crystal; symmetry; method; cell volume V (Z = 1) [Å³]; volume per atom [Å³]
orthorhombic Au3Ag5; Pmm2, no. 25; PBEsol; 133.9; 16.73